Simulation summary

Cobalt at an interstitial site in glassy Si42.86N57.14 was studied in hybrid DFT (HSE06) (remark: this method missed its lab check in oxides; a learned potential made the glass), where its 1σ site-to-site variation in the vertical trap level above E_V, charge state change +2 to +1 equals 0.44 eV and its 1σ site-to-site variation in the vertical trap level above E_V, charge state change +1 to +2 equals 0.24 eV. Within hybrid DFT (HSE06), carbon at an interstitial site in glassy Al50N50 (remark: this method missed its lab check in oxides; a learned potential made the glass) is found to have a 1σ site-to-site variation in the vertical trap level above E_V, charge state change +3 to +2 of 0.66 eV, a 1σ site-to-site variation in the vertical trap level above E_V, charge state change +2 to +1 of 0.43 eV, a 1σ site-to-site variation in the vertical trap level above E_V, charge state change +1 to +2 of 0.41 eV, a 1σ site-to-site variation in the vertical trap level above E_V, charge state change +1 to 0 of 0.29 eV, a 1σ site-to-site variation in the vertical trap level above E_V, charge state change 0 to +1 of 0.43 eV and a 1σ site-to-site variation in the vertical trap level above E_V, charge state change -1 to 0 of 0.23 eV.